DFT results

Dy₂Al₃Si₂ [#12] by r²SCAN => elastic constant (C44) 93.9 GPa, elastic constant (C55) 71.2 GPa, elastic constant (C66) 71.5 GPa, elastic constant (C15) 4.8 GPa, elastic constant (C25) 3.3 GPa, elastic constant (C35) 3.3 GPa
Zr3Ta4 [I4/mmm] by r²SCAN => elastic constant (C11) 206 GPa, elastic constant (C12) 88.7 GPa, elastic constant (C13) 102 GPa, elastic constant (C33) 180 GPa, elastic constant (C44) 53.1 GPa, elastic constant (C66) 53.0 GPa